First-principles data

isotropic Eliashberg theory in r2SCAN predicts that Sr2Pd7ZnP3 (I-4m2) has a T<sub>c</sub> from the isotropic Eliashberg equations using r2SCAN with any SOC correction applied of 0.0 K.
isotropic Eliashberg theory in r2SCAN predicts that C1 S1 Y3 (C2, #5) (spin-orbit: if heavy) has a T<sub>c</sub> from the isotropic Eliashberg equations using r2SCAN with any SOC correction applied of 0.0 K.
isotropic Eliashberg theory in r2SCAN gives C3 V4 (Cmmm, #65) (spin-orbit: if heavy) a T<sub>c</sub> from the isotropic Eliashberg equations using r2SCAN with any SOC correction applied of 2.4 K.
isotropic Eliashberg theory in r2SCAN predicts that thulium monosulfide (TmS) (Fm-3m, #225) has a T<sub>c</sub> from the isotropic Eliashberg equations using r2SCAN with any SOC correction applied of 3.9 K.
Eliashberg theory (on r2SCAN's linear response, with PBEsol's spin-orbit correction) predicts that B1 Nb1 Ta1 (Cmcm, #63) (spin-orbit: if heavy) has a T<sub>c</sub> from the isotropic Eliashberg equations using r2SCAN with any SOC correction applied of 0.4 K, a superconducting transition temperature from anisotropic Eliashberg theory in r2SCAN, including any correction for spin-orbit coupling of 0.5 K, a λ<sub>ep</sub> of 0.40, a logarithmic average phonon frequency ω<sub>log</sub> in r2SCAN, including any spin-orbit correction of 22.1 meV, a r2SCAN electronic specific heat coefficient γ, including any spin-orbit correction of 5.63 mJ/(mol K²) and a r2SCAN London penetration depth λ<sub>L</sub> in the clean limit, including any SOC correction of 42 nm.
isotropic Eliashberg theory in r2SCAN predicts that Ba1 Rh2 Zn3 (Cmcm, #63) has a T<sub>c</sub> from the isotropic Eliashberg equations using r2SCAN with any SOC correction applied of 0.2 K.